First-principles data

## NiPd3Fe3Mn (space group Pmm2)
PBEsol results
cell volume: 102.7 Å³
number of atoms in the cell: 8